Computed values

| compound | space group | functional | result |
|---|---|---|---|
| Ga₂InAlSb₄ | No. 156 | PBE+D3 | conventional cell volume 250.3 Å³; number of formula units Z 1 |
| Sc₄ZrZn₅ | No. 123 | DFT (PBEsol) | unit cell volume 179.4 Å³; number of formula units Z 1; volume per atom 17.94 Å³ |
| 3R-MoSeS | - | PET-MAD-S 1.6+D3(BJ) (machine-learned potential) | cell volume (hexagonal axes, Z = 3) 172.4 Å³ |
| Pt₂S₃Te | No. 156 | rVV10 | unit cell volume 124.5 Å³; number of formula units Z 1; volume per atom 20.74 Å³ |
| Ga₂SbSe₄ | No. 87 | r2SCAN meta-GGA | cell volume (Z = 2) 376.1 Å³; volume per atom 26.87 Å³ |
| Sc₂InN₃ | No. 139 | PET-OMat-S (machine-learned potential) | unit cell volume (Z = 2) 144.7 Å³ |
| V3Se | Pm-3n | PET-OMat-S (machine-learned potential) | unit cell volume (8 atoms) 105.3 Å³ |
| La₄H₈Br₃Cl | No. 6 | BEEF-vdW | conventional cell volume 310.7 Å³; number of formula units Z 1 |
| HfZr₂TiSe₈ | No. 10 | optB88-vdW | cell volume 299.2 Å³; number of formula units Z 1 |
| BaPd₂Cd₃ | No. 191 | r2SCAN+rVV10 | unit cell volume 136.7 Å³; number of formula units Z 1; volume per atom 22.78 Å³ |
| Cs₂SnSe₃ | No. 62 | r2SCAN meta-GGA | volume of the conventional unit cell (24 atoms) 932.9 Å³ |
| Cs3KHBr5 | P63/m | r2SCAN+rVV10 | volume of the conventional unit cell (20 atoms) 689.2 Å³ |
| Cs₄Al₃Cl₁₃ | No. 146 | r2SCAN+rVV10 | volume of the unit cell (hexagonal axes) 2122 Å³; number of atoms in the cell 60 |
| TiVGe₂ | No. 47 | DFT (PBEsol) | volume of the conventional unit cell (Z = 1) 58.84 Å³; volume per atom 14.71 Å³ |
| Cs3KAg2P2 | Pm | vdW-DF | unit cell volume (8 atoms) 287.2 Å³ |
| HfNbAg | No. 129 | HSE03 | unit-cell volume 114.0 Å³; number of formula units Z 2 |